DFT results

When In0.375Ga0.625P/In0.625Al0.375P on In0.4375Al0.5625P(001) is calculated with HSE06 with spin–orbit coupling, the conduction band offset ΔEc (positive if lower in In0.375Ga0.625P) is 0.053 eV, the valence band offset ΔEv (positive if lower in In0.625Al0.375P) is 0.168 eV, the theoretical energy gap of In0.375Ga0.625P is 1.959 eV and the theoretical energy gap of In0.625Al0.375P is 2.180 eV.

We ran r2SCAN+rVV10 on TeSe5 (space group C2) and found that its density of states effective mass for electrons is 0.31 m_0, its conduction-band effective DOS at 300 K is 4.4e+18 cm^-3, its splitting between the lowest and second-lowest conduction bands is 1.58 eV, its valence-band hole effective mass is 0.37 m_0, its mh* (DOS) is 2.4 m_0 and its 300 K effective density of valence-band states NV is 9.5e+19 cm^-3.

We ran DFT (r2SCAN) on SiGe(110) with a titanium monosilicide overlayer and found that its areal energy density of the interface is 1.53 J/m2.

When Sn on Ge's site in Sn7GeO16 (space group Immm) (in the growth that favours it most) is calculated with r2SCAN with HSE06 band edges (remark: Its formation energy is below zero at every Fermi level, so either the crystal takes up this defect in bulk, or a competing phase that would limit it isn't listed), the ΔHf (EF = E_VBM + Eg/2) is -0.34 eV.

When intermetallic YZrIr2Al (space group #119) (+2.4% [001] uniaxial strain) is calculated with LDA (VWN), the mean density of states in a window of roughly ±0.2 eV centred on EF is 0.715 states/eV per atom.

We ran PBEsol+DMFT at 600 K with a fixed double counting on intermetallic Mn5ZnGa4 (space group #123) and found that its DMFT magnetic-ion character of the band-edge states (lesser of the two edge values, 0 if there is no gap or a broad band defines it) is 0.00 % and its DMFT lasting moment m averaged over the Mn sites is 2.97 Bohr magnetons.

We ran r2SCAN+rVV10 on ordered Mg0.4Cd0.6Se (space group #119) and found that its average electron effective mass is 0.16 m_0.

When Ag2CuPTe4 (space group #31) is calculated with HSEsol, the theoretical Eg (direct) is 0.40 eV, the theoretical band-gap energy (incl. SOC) is 0.26 eV, the ρ_calc is 6.14 g/cm^3 and the decomposition energy ΔEd (compound minus competing phases) is 70 meV atom⁻¹.

We ran r2SCAN+rVV10 on lanthanum gold sulfide (LaAuS) (space group #129) and found that its formation energy per atom is -1.69 eV atom⁻¹.

When antisite scandium on the strontium sublattice in strontium scandium sulfide (SrSc2S4) (space group #62) is calculated with r2SCAN with HSE06 band edges (remark: further charges may be stable), the N_unpaired (q = +1) is 0.00 and the N_unpaired (q = 0) is 1.

We ran ωB97X on Pb4SSe2Te (space group #115) and found that its theoretical band-gap energy is 4.37 eV.

When intermetallic PdAuSn6 (space group #148) (with the lattice vectors of NiAuSn6) is calculated with HISS, the mean density of states in a window of roughly ±0.2 eV centred on EF is 0.264 states/eV per atom.

When SrPbGeS4 (space group #11) is calculated with r2SCAN+rVV10, the theoretical direct band gap with SOC is 1.88 eV.

When chlorine at an interstitial site in Ca3SbBO3 (space group #194) is calculated with r2SCAN, against HSE06's band edges, the acceptor ionisation energy (EA − EV) is 1.13 eV and the deepest defect level measured from the nearest band edge is 1.13 eV.

When hole-type charge carriers in calcium bismuth oxide (Ca2Bi2O5) (space group #2) is calculated with r2SCAN with spin–orbit coupling (remark: The holes are so heavy that they may hop rather than move in bands, which the calculation assumes), the thermopower S with 1e+18 carriers/cm³ at 300 K is 671 μV K⁻¹, the thermopower S with 1e+19 carriers/cm³ at 300 K is 473 μV K⁻¹, the thermopower S with 1e+20 carriers/cm³ at 300 K is 276 μV K⁻¹ and the thermopower S with 1e+21 carriers/cm³ at 300 K is 94 μV K⁻¹.

When amorphous Ge32Sb27Se41 is calculated with r2SCAN+rVV10 (remark: a learned potential made the glass; this method failed its lab check; its conductivities tend to be low), the Allen-Feldman thermal conductivity at 600 K is 0.171 W m⁻¹ K⁻¹.

We ran DFT (r2SCAN) on strontium silver gold nitride (Sr4AgAuN2) (space group #38) and found that its color coordinate L* is 71, its CIE 1976 a* coordinate is 3, its CIE b* is 5 and its CIELAB chroma C* is 6.

We ran r2SCAN+rVV10 on rubidium magnesium tin telluride (Rb2MgSnTe4) (space group #121) and found that its average Rb Bader charge is 0.78 e, its average Mg Bader charge is 1.60 e, its average Sn Bader charge is 0.80 e and its average Te Bader charge is -0.99 e.

When iron at an interstitial site in c-Si is calculated with hybrid DFT (HSE06), the total magnetization for charge state q = +1 is 3 Bohr magnetons and the total magnetization for charge state q = 0 is 2 Bohr magnetons.

When Ru2I5Cl (space group Amm2) is calculated with r2SCAN+rVV10, the avg. Bader vol. (Ru) is 15.2 Å³, the avg. Bader vol. (I) is 38.7 Å³ and the avg. Bader vol. (Cl) is 28.0 Å³.

When yttrium manganese iron oxide (Y4MnFe3O12) (space group #7) is calculated with DFT (r2SCAN), the magnetic moment is 0.00 μB per atom.

When a manganese-for-scandium substitution in YScO2Se (space group #11) (under the most favorable growth conditions for the defect) is calculated with r2SCAN with HSE06 band edges, the formation energy (charge +4, Fermi level at VBM) is 1.85 eV, the formation energy (charge +3, Fermi level at VBM) is 1.92 eV and the formation energy (charge -1, Fermi level at VBM) is 2.45 eV.

We ran DFT (r2SCAN) on Sr2Pd4GeSi3 (space group #115) and found that its real part of the dielectric constant at a wavelength of 633 nm is -12 and its imaginary relative permittivity (2nk) at 633 nm is 9.9.

When scandium yttrium nitride (ScYN2) (space group #99) is calculated with M06-SX, the theoretical lowest direct bandgap is 1.259 eV.